crystal & space group & theory & result \\
\hline
Zr3Au4Ge4 & Pm & r2SCAN & density of states at the Fermi level with spin-orbit coupling 0.18 per eV per atom \\
AgSb & Cmcm & r²SCAN+rVV10 & density of states at the Fermi level with spin-orbit coupling 0.36 per eV per atom \\
Gd2ReC2 & Pnma & r2SCAN & density of states at the Fermi level with spin-orbit coupling 0.19 per eV per atom \\
La3Au & Pnma & r2SCAN & density of states at the Fermi level with spin-orbit coupling 0.90 per eV per atom \\
Pd3Au2Bi & Cmmm & r2SCAN & density of states at the Fermi level with spin-orbit coupling 0.47 per eV per atom \\
La2Pt8Ge & Amm2 & r2SCAN & density of states at the Fermi level with spin-orbit coupling 0.47 per eV per atom \\
Y3Pt12Sb & P4/mmm & r2SCAN & density of states at the Fermi level with spin-orbit coupling 0.54 per eV per atom \\
Hf2Ni3Al5 & Cmc21 & r2SCAN & density of states at the Fermi level with spin-orbit coupling 0.37 per eV per atom; cohesive energy Ec including the spin-orbit interaction 4.98 eV/atom \\
Hf2Pt3 & Cmcm & r2SCAN & density of states at the Fermi level with spin-orbit coupling 0.44 per eV per atom; cohesive energy Ec including the spin-orbit interaction 6.66 eV/atom \\
YPdPt4 & F-43m & r2SCAN & density of states at the Fermi level with spin-orbit coupling 0.52 per eV per atom \\
ZrTaCN & R3m & r2SCAN & density of states at the Fermi level with spin-orbit coupling 0.29 per eV per atom; cohesive energy Ec including the spin-orbit interaction 7.61 eV/atom \\
Sr2Pd6SnP & R-3m & r2SCAN & density of states at the Fermi level with spin-orbit coupling 0.44 per eV per atom \\